Simulation summary

At the DFT (r2SCAN) level, MoWTa$_2$N$_2$ (space group P4mm) shows a V/N of 12 Å³/atom.
According to r2SCAN+rVV10, C$_{14}$H$_{12}$N$_2$O$_5$S (space group P2$_1$) has a V/N of 10 Å³/atom.
At the vdW-DF-C09 level, Ca$_3$SeC$_3$ (space group Cmmm) (+0.5% [010] uniaxial strain) shows a V/N of 21 Å³/atom.
At the B3PW91 level, InPOS3 (space group P1) shows a V/N of 24 Å³/atom.
At the PET-OMat-S+D3(BJ) (machine-learned potential) level, GaBAsSb (space group I2$_1$2$_1$2$_1$) shows a V/N of 20 Å³/atom.
At the DFT (r2SCAN) level, CuPt$_3$Sr$_2$Ge$_4$ (space group P$\bar{4}$m2) shows a V/N of 19 Å³/atom.
According to DFT (r2SCAN), a substitutionally disordered alloy of Bi$_{12}$Ti$_{0.333}$Sn$_{0.667}$O$_{20}$ (space group I23) has a V/N of 16 Å³/atom.
At the r2SCAN+rVV10 level, RuXeF$_7$ (space group P2$_1$/c) shows a V/N of 16 Å³/atom.
According to r2SCAN+rVV10, Cs2BaHgBr6 (space group P21/c) has a V/N of 39 Å³/atom.
According to DFT (r2SCAN), BaSiP$_2$ (space group I$\bar{4}$2d) has a V/N of 25 Å³/atom.
At the HSEsol level, BaCuTeF (space group P4/nmm) shows a V/N of 22 Å³/atom.
At the r2SCAN+rVV10 level, Eu$_2$SeAt$_2$ (space group R$\bar{3}$m) shows a V/N of 38 Å³/atom.
At the HSE06+D3 level, Sn$_{11}$TeS$_{24}$ (space group R$\bar{3}$) shows a V/N of 22 Å³/atom.
At the DFT (r2SCAN) level, VMo2 (space group C2/m) shows a V/N of 15 Å³/atom.
At the DFT (r2SCAN) level, Nb2AlB6 (space group P6/mmm) shows a V/N of 9 Å³/atom.
According to DFT (PBEsol), ScNaSe$_2$ (space group I$\bar{4}$2d) has a V/N of 29 Å³/atom.